{"compound": "ThNi2Si2 (thorium nickel silicide)", "space_group": "No. 129", "method": "DFT (r2SCAN)", "conventional cell volume [Å³]": 156.1, "number of atoms in the cell": 10}
{"compound": "BBeFO2", "space_group": "No. 4", "method": "DFT (r2SCAN)", "unit cell volume [Å³]": 85.70, "number of atoms in the cell": 10}
{"compound": "Ga3AlN4 (gallium aluminum nitride)", "space_group": "No. 8", "method": "DFT-PBE", "unit cell volume [Å³]": 183.6, "number of formula units Z": 2, "volume per atom [Å³]": 11.48}
{"compound": "intermetallic Ti2Pd3Au2", "space_group": "No. 12", "method": "DFT (r2SCAN)", "cell volume (14 atoms) [Å³]": 221.6}